Crystal, Symmetry, Theory, Remark, Total spin moment [μB/formula unit]
MnCoAsF, P2₁/c, r2SCAN+rVV10, the magnetic order is undecided, 0.00
TiWB2O8, I-4m2, r²SCAN, -, 0.00
GaSi5, Pm-3n, r²SCAN, -, 0.00
BeSi₂Sb₂, C2/c, r2SCAN+rVV10, -, 0.00
KCo4Si8, P-3m1, r²SCAN, -, 0.00
Ru₂CoPt₄Cu, P4/mmm, HSE, another spin order may be lower, 8.17
CaZrO3, Cmcm, r2SCAN+rVV10, -, 0.00
PdCo₅, P6̄m2, r²SCAN, another spin order may be lower, 9.33
Sr3CaMn2O8, P4mm, PBE+U, -, 0.00
FeSi-type TcSi, -, r²SCAN, -, 0.00
LiInAlSbN₄, Pc, r2SCAN+rVV10, -, 0.00
Y₃SbSe₆, C2/m, r2SCAN+rVV10, -, 0.00